Formula; Symmetry; System; Method; Remark; Result
calcium oxalate; Pmna, no. 53; H interstitial; HSE06; -; "(0/+) charge transition level above the VBM 3.28 eV; (0/+) charge transition level below the CBM 1.65 eV; (−/0) charge transition level above the VBM 3.34 eV; (−/0) charge transition level below the CBM 1.59 eV"
Ba8Al10O5(BO3)12; P-1, no. 2; substitutional Mg impurity at the Al site, Wyck. 2i, x/a = 0.4, y/b = 0.37, z/c = 0.19; HSE06; further charges may be stable; "(−/0) charge transition level above the VBM 1.06 eV; (−/0) charge transition level below the CBM 5.19 eV"
alpha-PbO2-type GeO2; Pbcn; C on O's site; HSE06; further charges may be stable; "(3+/4+) charge transition level above the VBM 1.60 eV; (3+/4+) charge transition level below the CBM 2.37 eV; (2+/3+) charge transition level above the VBM 1.65 eV; (2+/3+) charge transition level below the CBM 2.33 eV; (+/2+) charge transition level above the VBM 1.93 eV; (+/2+) charge transition level below the CBM 2.05 eV"
ZnIn2Te3Se; P1, no. 1; Te vacancy defect, Wyck. 1a, frac. coords. 0.64 0.14 0.26; HSE06; -; "(0/2+) charge transition level above the VBM 0.34 eV; (0/2+) charge transition level below the CBM 1.30 eV; (2−/0) charge transition level above the VBM 1.57 eV; (2−/0) charge transition level below the CBM 0.08 eV"
B-niobium pentoxide; -; substitutional Cr impurity at the Nb site; HSE06; further charges may be stable; "(0/+) charge transition level above the VBM 1.29 eV; (0/+) charge transition level below the CBM 2.81 eV; (−/0) charge transition level above the VBM 1.81 eV; (−/0) charge transition level below the CBM 2.29 eV; (2−/−) charge transition level above the VBM 1.98 eV; (2−/−) charge transition level below the CBM 2.12 eV"
NASICON-type NaHf2(AsO4)3; -; As antisite on the Hf site; r²SCAN with HSE06 band edges; further charges may be stable; "(−/+) charge transition level above the VBM 2.83 eV; (−/+) charge transition level below the CBM 3.36 eV"
glassy yttrium-oxygen (40 at.% Y and 60 at.% O); -; substitutional As impurity at the Y site, site average; HSE06; "this method failed its lab check; a learned potential made the glass"; "(+/2+) charge transition level above the VBM 2.94 eV; (+/2+) charge transition level below the CBM 2.21 eV; (0/+) charge transition level above the VBM 1.47 eV; (0/+) charge transition level below the CBM 3.68 eV; (−/0) charge transition level above the VBM 3.98 eV; (−/0) charge transition level below the CBM 1.18 eV"
M-type terbium tantalate; -; interstitial O; r²SCAN with HSE06 band edges; 4f levels left out; "(+/2+) charge transition level above the VBM 0.68 eV; (+/2+) charge transition level below the CBM 5.02 eV; (0/+) charge transition level above the VBM 0.87 eV; (0/+) charge transition level below the CBM 4.83 eV; (2−/0) charge transition level above the VBM 2.74 eV; (2−/0) charge transition level below the CBM 2.97 eV"